Compound, Space group, Case, Functional, Remark, Result
fcc Au(111) with a cubic YPd₃(111) overlayer, -, -, r²SCAN+rVV10, -, work per unit area to separate the interface into two free surfaces 3.10 J/m2; shortest interatomic distance across the interface 2.84 angstrom; Φ(YPd₃) − Φ(Au) -1.01 eV
Cu₂RhTi, I4/mmm, -, PET-OMAD-S (machine-learned potential), -, lowest zone-centre optic mode frequency (negative when imaginary) 158.9 cm⁻¹
KSb, P2₁/c, "O at the Sb position, site 4e at 0.32 0.6 0.29", r²SCAN+rVV10 with HSE06 band edges, -, zero-phonon energy for electron capture at a centre of charge 0 0.66 eV; structural relaxation energy after a defect of charge 0 captures an electron 0.20 eV; average phonon energy for electron capture in charge state 0 17 meV; lower-bound Huang-Rhys factor for capture of an electron by the defect with charge 0 11.6; configuration-coordinate crossing-point barrier for electron capture by the 0 charge state 0.27 eV; luminescence band maximum for radiative capture of an electron by the defect with charge 0 0.46 eV
Mo5Cr11, Pm, (010) surface, r²SCAN+rVV10, -, surface energy γ 3.03 J/m2
InNi₃N, Pm-3m, -, r2SCAN meta-GGA, -, ε2 at 3 eV excluding the intraband (Drude) term 12; ε2 at 5 eV excluding the intraband (Drude) term 8.5
ZnCa₂Sb₂, Cmc2₁, -, r²SCAN+rVV10, -, rate of change of the band gap with pressure -173 meV/GPa; computed dE_g/d ln V 6.05 eV; computed hydrostatic deformation potential of the lowest direct gap (dE/d ln V) 4.94 eV; hydrostatic bulk modulus 35.1 GPa
Mg₄Bi₂O₉, P-3c1, Bi self-interstitial, HSE06 hybrid DFT, further charges may be stable, charge-state transition level (+4/+3) referenced to the VBM 0.60 eV; charge-state transition level (+4/+3) under the CBM 2.25 eV; charge-state transition level (+3/+2) referenced to the VBM 1.73 eV; charge-state transition level (+3/+2) under the CBM 1.11 eV; charge-state transition level (+2/+1) referenced to the VBM 2.42 eV; charge-state transition level (+2/+1) under the CBM 0.43 eV
GaPd₄Ca₂Ge₃, P-4m2, -, r2SCAN meta-GGA, -, incompressibility 100 GPa